ordered LaZn₂In₀.₅Al₁.₅ (P4̄m2) / r2SCAN / size of the In NMR quadrupolar coupling CQ: 171 MHz / highest zero-field quadrupole resonance frequency of the In nuclei: 28.4 MHz
Sn₂TeSe₆ (C2/m), Sn_Se, Wyckoff position 4i (0.5, 0, 0.74) / r2SCAN+rVV10 with HSE06 band edges (remark: further charges may be stable) / (4+/2+) level relative to the valence band maximum: 0.32 eV / (4+/2+) level's depth below the conduction band minimum: 0.28 eV / (2+/0) level relative to the valence band maximum: 0.49 eV / (2+/0) level's depth below the conduction band minimum: 0.10 eV
YTi₂Ga₂ (I4/mmm) / r2SCAN / logarithmic derivative of the magnetic moment with respect to volume: 1.16 / bulk modulus of elasticity: 91.0 GPa
ZrIn₂ (I4₁/amd) / r2SCAN / a-axis plasma energy: 3.7 eV / plasma frequency ωp along c: 3.2 eV
MgIn₂ (Cmmm) / PBEsol / average DOS within approximately ±0.2 eV of the Fermi level: 0.411 states/eV per atom / modulus of rigidity (Hill average): 10.87 GPa / polycrystalline Young's modulus (Hill): 30.18 GPa / Drude plasma energy ħω_p averaged over directions: 8.247 eV / ρ × λ (directional average): 9.380 10⁻¹⁶ Ω m² / Poisson's ratio (Voigt–Reuss–Hill average): 0.388
Ca₂Rh₄PdSb₃ (P4̄m2) / r2SCAN / (ρλ)_max (worst transport axis): 25.8 ×10⁻¹⁶ Ω m²
AgIn₃P₂Te₂ (P4̄m2) / r2SCAN / minimum optical phonon frequency ω_min at the Γ point (imaginary modes negative): 25.08 cm-1
SnS(100) [Pnma] on a SiGe(110) [F4̄3m] substrate / r2SCAN+rVV10 with HSE06 band edges / VBO (SnS − SiGe): -0.49 eV
GeI₃Br (Pmn2₁) / r2SCAN+rVV10 / occupied Br 4p band center relative to the valence band maximum: -2.25 eV
Ta2Nb5Au (I4/mmm) / r2SCAN / bulk elastic modulus: 192 GPa
La₀.₂Al₀.₂O₀.₆ glass, Co_Al, site average / HSE06 (remark: this method failed its lab check; a learned potential made the glass) / effective on-site correlation energy U at charge 0: 1.40 eV / effective on-site correlation energy U at charge -1: 2.45 eV
Pd₈Bi₂Se (C2/m) / r2SCAN / free-carrier plasma energy without interband screening: 3.81 eV / minimum principal-axis bare plasma energy ħω_p,min: 2.83 eV / negative of the ratio of the real to the imaginary part of the permittivity at 633 nm: 0.10 / αs (opaque sample): 40 % / T_lum (film thickness 10 nm): 23 % / hyperbolic spectral bandwidth Δ(ħω): 0.00 eV
GeBi2Te4 on Cu2WS4 / r2SCAN+rVV10 with HSE06 band edges (remark: this method failed a lab check: barrier for holes) / VBO (Cu₂WS₄ − GeBi₂Te₄): -0.939 eV
Fe₂PdO₅ (C2/c), absolute temperature 300 K / r2SCAN+U / median mean free path of heat carriers: 56 nm / κ-weighted median phonon speed: 3.5 km s⁻¹ / median lifetime of heat-carrying phonons: 13 ps
FrLiLa₂O₄ (Cmcm) / r2SCAN / me*[100]: 0.41 m0 / electron effective mass along b: 1.2 m0 / electron effective mass along the c axis: 1.4 m0
CuSeO4 (P-1) / r2SCAN / formation enthalpy: -0.67 eV per atom [lab value: CuSeO4 (phase not stated): formation enthalpy = -480.33 kJ/mol (single crystal, 298 K, solution calorimetry)]
Ir₄InSe₈ (F4̄3m), (001) surface plane, film thickness 5.3 Å / r2SCAN / average DOS within approximately ±0.2 eV of the Fermi level: 0.602 states/eV per atom
Cd3Sn2SeTe4 (I4mm), on the lattice of Pb3Sn2SeTe4 / r2SCAN (remark: doubtful: a control may not isolate what it is meant to, or may not be quite as described) / average DOS within approximately ±0.2 eV of the Fermi level: 0.155 states/eV per atom
KAgNpS₃ (Cmcm) / r2SCAN / modulus of rigidity (G): 19.2 GPa / Young's modulus E: 48.2 GPa / Poisson's ratio ν: 0.26 / mass density: 5.28 g/cm³ / bulk modulus of elasticity: 29.4 GPa / universal anisotropy index (5G_V/GR + KV/KR − 6): 3.0
AgAuS (P21/m) / r2SCAN+SOC (remark: The undoped crystal's own electrons and holes change the coefficient by 10 μV/K or more up to 10¹⁸ per cm³ at 600 K and up to 10¹⁹ at 900 K, and the second set's often at heavier doping and lower temperature too. Those values, of which some even have their sign reversed, hang on the gap, and on giving electrons and holes the same relaxation time. r2SCAN usually makes a gap too narrow. HSE06 gives these bands a gap of 0.75 eV) / Seebeck coefficient α at 300 K without doping: -223 μV K⁻¹ / Seebeck coefficient α at 600 K without doping: -134 μV K⁻¹ / Seebeck coefficient α at 900 K without doping: -100 μV K⁻¹
MnIn₄SnSe₈ (R3m) / r2SCAN+rVV10 / on-site magnetic moment m_Mn: 4.31 μB
K4Y3SbSe8 (R-3m) / r2SCAN+rVV10 / centroid of the K-projected phonon DOS: 124 cm-1 / centroid of the Y-projected phonon DOS: 139 cm-1 / centroid of the Sb-projected phonon DOS: 100 cm-1 / centroid of the Se-projected phonon DOS: 128 cm-1
TaPdSe₅ (Cmcm) / r2SCAN+rVV10 / real part of the relative permittivity at 633 nm: 2.4 / Im(ε) at 633 nm: 12
K₂Cu₂TeO₆ (C2/m) / r2SCAN+U / per-atom electron population of the occupied K(3p) states: 5.9 / occupied K 3p band center relative to the valence band maximum: -12.30 eV / per-atom electron population of the occupied Cu(3d) states: 9.2 / occupied Cu 3d band center relative to the valence band maximum: -3.14 eV / per-atom electron population of the occupied Te(5s) states: 0.7 / occupied Te 5s band center relative to the valence band maximum: -9.31 eV
HfPtNiZn (F4̄3m) / PBEsol / minimum optical phonon frequency ω_min at the Γ point (imaginary modes negative): 110.8 cm-1
GdBe₁₃ (Fm3̄c), (110) surface plane, Be termination above 2 Be / r2SCAN / direction-averaged surface stress (tensile positive): 0.6 N/m
Cu₂GeTe₃ (Imm2), Ge 3d core level, reference: germanium, in space group 227 / r2SCAN / EB referred to the Fermi level: 29.98 eV / XPS chemical shift: 0.62 eV / core-level shift excluding final-state screening: 1.04 eV / BE shift due to core-hole screening: -0.42 eV
Pt₃Cu₄Al (R3m) / EAM (force field) / modulus of rigidity (Hill average): 41.51 GPa / polycrystalline Young's modulus (Hill): 114.4 GPa / C11: 223.9 GPa / C12: 128.0 GPa / C13: 117.5 GPa / C33: 231.9 GPa
Na2Ni2FeO6 (C2/m) / r2SCAN+U / principal component of the electric field gradient at the sodium site: -1.24 ×10²¹ V/m² / asymmetry parameter η of the Na EFG tensor: 0.05 / size of the Na NMR quadrupolar coupling CQ: 3.11 MHz / highest zero-field quadrupole resonance frequency of the Na nuclei: 1.56 MHz / principal component of the electric field gradient at the nickel site: -1.46 ×10²¹ V/m² / asymmetry parameter η of the Ni EFG tensor: 0.93
Ba₂GeTe₂Se₂ (P2₁/m), (011) surface plane / r2SCAN+rVV10 / surface ionization potential (IP): 4.74 eV
SrFe₄O₈ (P1̄) / HSE06 / theoretical lowest direct bandgap: 1.86 eV
HfMnNi4Ga2 (R-3m) / r2SCAN, with independent particles / k_film(193 nm): 2.02 / film n at 193 nm: 1.57 / layer thickness d (OD = 3, λ = 193 nm): 54 nm